Simulation summary

Ba4AuAsO [Cmcm, No. 63] by r²SCAN+rVV10 → energy above the convex hull 54 meV/atom, cohesive energy per atom 4.14 eV atom⁻¹, density of states at the Fermi level 0.32 per eV per atom, γ_bare 5.25 mJ/(mol K²), density ρ 6.11 g/cm^3, SOC-corrected formation energy -1.482 eV atom⁻¹